{"formula": "Ba2 H10 Mg3", "sg": "C2/m", "xc": "DFT (r2SCAN)", "distance to the next valence band [eV]": 0.01}